DFT results

Compound	Space group	Functional	Result
cubic TaC	-	GGA-PBEsol	volume of the conventional unit cell (Z = 4) 87.72 Å³; volume per atom 10.97 Å³
TaLaC2	R-3m, #166	r²SCAN+SOC	volume of the conventional unit cell (hexagonal axes) 175.0 Å³; number of atoms in the cell 12
In2Zr8TiHf	C2/m, #12	GGA-PBEsol	volume of the conventional unit cell 512.8 Å³; number of formula units Z 2
Cu3Ga2Al3	R3m	r²SCAN	volume of the conventional unit cell (hexagonal axes, Z = 3) 360.0 Å³
Nb2SiSe4Cl3	R3, #146	optB86b-vdW	volume of the conventional unit cell (hexagonal axes) 1516 Å³; number of formula units Z 6; volume per atom 25.27 Å³
Ga3BeIr4	P4/mmm, #123	r²SCAN	volume of the conventional unit cell (Z = 1) 104.6 Å³; volume per atom 13.08 Å³
BaCaAl4O8	P-31m	r²SCAN	volume of the conventional unit cell (14 atoms) 178.6 Å³; volume per atom 12.76 Å³
Ni2LaGe2	Fmmm, #69	PET-OMat-S (machine-learned potential)	volume of the conventional unit cell 350.4 Å³; number of formula units Z 4; volume per atom 17.52 Å³